Within PBEsol+DMFT, monoclinic Ca2Cu3PdGe2P2 (C2) (under biaxial strain of +2.4% in the (001) plane, other dimensions fixed) is found to have a Sommerfeld parameter γ of 6.14 mJ/(mol K²).

Within r2SCAN meta-GGA, orthorhombic Hf4AlC2 (Cmcm) is found to have a ΔE_hull of 69 meV per atom, a cohesive energy of 7.06 eV atom⁻¹, a DOS at E_F of 0.39 per eV per atom, a Sommerfeld parameter γ from the bare DOS at E_F of 6.44 mJ/(mol K²), a density ρ of 11.38 g/cm3 and a SOC-corrected formation energy of -0.743 eV atom⁻¹.

Within GGA-PBEsol, tetragonal Zr3C2N (I4/mmm) is found to have a frequency of the lowest Γ-point optical mode (negative values denote imaginary frequencies) of 185.4 cm⁻¹, an average linear thermal expansion coefficient at 300 K of 5.596 ppm/°C, a mean Gruneisen parameter ⟨γ⟩ (300 K) of 1.628, a constant-pressure heat capacity (Cp) at 300 K of 115.98 J/(mol K) and an entropy at 298.15 K of 105.00 J/(mol K).

orthorhombic LiCu2O3 (Pmmn) was studied in r2SCAN meta-GGA, where its ΔE_hull equals 28 meV per atom, its cohesive energy equals 4.06 eV atom⁻¹, its DOS at E_F equals 0.29 per eV per atom, its Sommerfeld parameter γ from the bare DOS at E_F equals 4.02 mJ/(mol K²) and its density ρ equals 5.22 g/cm3.

Within r2SCAN meta-GGA, MoMnInC (P-3m1) is found to have a ΔE_hull of 75 meV per atom, a cohesive energy of 4.76 eV atom⁻¹, a DOS at E_F of 0.31 per eV per atom, a Sommerfeld parameter γ from the bare DOS at E_F of 2.96 mJ/(mol K²) and a density ρ of 8.40 g/cm3.

rhombohedral ScTiN2 (R-3m) was studied in r2SCAN meta-GGA, where its C_V at 50 K equals 3.2 J/(mol K), its C_V at 100 K equals 19.6 J/(mol K), its C_V at 200 K equals 54.0 J/(mol K), its C_V at 298 K equals 73.2 J/(mol K), its C_V at 600 K equals 92.0 J/(mol K) and its C_V at 1000 K equals 96.8 J/(mol K).

Within r2SCAN meta-GGA, CuSn co-doped with Ag (3 of 10 Cu sites) and In (5 of 10 Sn sites) is found to have a ΔV/V on formation from the elements of -1.62 %, a formation enthalpy ΔH_f of -0.0112 eV/atom and an E_hull (compound itself excluded from the hull) of 0.037 eV/atom.

VTe3 (P21/m) was studied in PBEsol+DMFT, where its Sommerfeld parameter γ equals 18.228 mJ/(mol K²).

Within r2SCAN meta-GGA, orthorhombic SrZn3Al2 (Cmcm) is found to have a ΔE_hull of 60 meV per atom, a cohesive energy of 2.47 eV atom⁻¹, a DOS at E_F of 0.23 per eV per atom, a Sommerfeld parameter γ from the bare DOS at E_F of 3.24 mJ/(mol K²) and a density ρ of 4.79 g/cm3.

Gd5Bi3 (Pnma) was studied in r2SCAN+rVV10, where its ΔE_hull equals 7 meV per atom, its DOS at E_F equals 0.32 per eV per atom, its Sommerfeld parameter γ from the bare DOS at E_F equals 6.08 mJ/(mol K²), its density ρ equals 9.78 g/cm3 and its SOC-corrected formation energy equals -0.885 eV atom⁻¹.

trigonal BaMg2Sb2 (P-3m1) was studied in r2SCAN, harmonic, where its r2SCAN ratio of the top to the bottom of the first phonon gap (1 if gapless) equals 1.37, its vibrational zero-point energy at the r²SCAN level equals 25.9 meV per atom and its vibrational contribution to the entropy at 298 K using the r²SCAN functional equals 194.0 J/(mol K).

Within r2SCAN+rVV10, triclinic NbP2S6 (P1) is found to have a vibrational entropy at 50 K of 21.6 J/(mol K), a vibrational entropy at 100 K of 70.2 J/(mol K), a vibrational entropy at 200 K of 162.0 J/(mol K), a vibrational entropy at 298 K of 232.2 J/(mol K), a vibrational entropy at 600 K of 375.3 J/(mol K) and a vibrational entropy at 1000 K of 486.0 J/(mol K).

Ru2NiAl3 (Cmmm) was studied in PBEsol+DMFT, where its Sommerfeld parameter γ equals 3.648 mJ/(mol K²).

cubic NiSeS (P2_13) was studied in r2SCAN meta-GGA, where its C_V at 50 K equals 14.1 J/(mol K), its C_V at 100 K equals 40.5 J/(mol K), its C_V at 200 K equals 62.1 J/(mol K), its C_V at 298 K equals 68.4 J/(mol K), its C_V at 600 K equals 73.2 J/(mol K) and its C_V at 1000 K equals 74.1 J/(mol K).

cubic Na4Sr(CN2)3 (Im-3m) was studied in r2SCAN, harmonic, at constant volume, where its r²SCAN-calculated harmonic lattice heat capacity C_v at 298 K equals 260 J/(mol K).

Within PBEsol+DMFT, tetragonal MnFeCoNi (I-4m2) (external pressure of 12 GPa) is found to have a Sommerfeld parameter γ of 51.28 mJ/(mol K²).